DFT results

IrAlCaO6 [#163] by r2SCAN => volume of the conventional unit cell (18 atoms) 218.0 Å³, volume per atom 12.11 Å³
ordered TiSi0.5Ge1.5 [#5] by MACE-MPA-0 (machine-learned potential) => cell volume V 186.5 Å³, number of atoms in the cell 12, volume per atom 15.54 Å³
zinc-blende SiGe by SevenNet-l3i5 (machine-learned potential) => unit-cell volume 174.9 Å³, number of formula units Z 4, volume per atom 21.87 Å³
MnP-type MoAs [Pnma] by r2SCAN => cell volume 130.5 Å³, number of atoms in the cell 8, volume per atom 16.31 Å³
AlGaPAs [C2] by PBEsol => volume of the conventional unit cell 688.2 Å³, number of formula units Z 8
SiZrO4 [#115] by PBE => unit cell volume 63.06 Å³, number of formula units Z 1, volume per atom 10.51 Å³
InAl2Sc4YN8 [#6] by SevenNet-l3i5 (machine-learned potential) => volume of the conventional unit cell (16 atoms) 183.7 Å³
Mg8Sb3AsN2 [#38] by PBEsol => conventional cell volume 520.9 Å³, number of atoms in the cell 28
orthorhombic barium diiodide [#62] by PBEsol => cell volume V (Z = 4) 484.4 Å³, volume per atom 40.37 Å³
PtSn2VS8 [#10] by r²SCAN+rVV10 => unit-cell volume 248.7 Å³, number of atoms in the cell 12
PdCuSn2 [Pmma] by PBEsol => cell volume 153.0 Å³, number of formula units Z 2
Co4Ni2AlIn5 [I4/mmm] by HISS (remark: doubtful: the cells may be in different spin or electronic states, so their differences needn't come from the stated change) => cell volume 335.4 Å³, number of formula units Z 2
RuCoSi2 [#99] by PET-OMat-S (machine-learned potential) => unit cell volume 49.60 Å³, number of formula units Z 1
TiAl3-type TlPd3 [#139] by r2SCAN => unit cell volume 132.2 Å³, number of atoms in the cell 8
Ru2CaB2 [#70] by r2SCAN => unit cell volume 578.8 Å³, number of formula units Z 8
Cu2LiCsBr4 [#23] by r2SCAN => conventional cell volume 516.9 Å³, number of atoms in the cell 16, volume per atom 32.30 Å³
SrP6 [Fddd] by PBEsol => unit cell volume (56 atoms) 1118 Å³
Ag3Ti [#123] by PBEsol => volume of the conventional unit cell (4 atoms) 66.03 Å³
Mo3W [#11] by PBEsol => unit cell volume 126.1 Å³, number of formula units Z 2
ZrO2 (zirconium(IV) oxide) [#62] by rigid-ion Morse (force field) => conventional cell volume (12 atoms) 264.6 Å³
MoWSe2Te2 [#187] by r²SCAN+D3(BJ) => conventional cell volume (6 atoms) 137.0 Å³
HgCu3Ti4 [#139] by MACE-MPA-0 (machine-learned potential) => conventional cell volume (Z = 2) 249.1 Å³
TaZrSc2N4 [#10] by SevenNet-0 (machine-learned potential) => unit cell volume (Z = 1) 91.07 Å³
Rb2Li2ZnCdSe4 [C222] by PBEsol => unit cell volume 498.2 Å³, number of formula units Z 2